DFT results

[PET-OMat-S (machine-learned potential)] F6 Tl2 V1 (space group No. 225): volume of the conventional unit cell = 676.9 Å³, number of atoms in the cell = 36
[DFT-r2SCAN] Ag1 Cl6 La1 Rb2 (space group No. 225): cell volume V (40 atoms) = 1295 Å³